Calculated properties

crystal, space group, case, method, heat of solution of the dopant [eV], heat of solution of the dopant at saturation [eV], change of volume by one atom of the dopant [Å³], binding energy of the dopant with a vacancy [eV]
Nb48InSi15, "P1, #1", dilute In solute, r2SCAN, 0.92, 1.26, 9.4, 0.17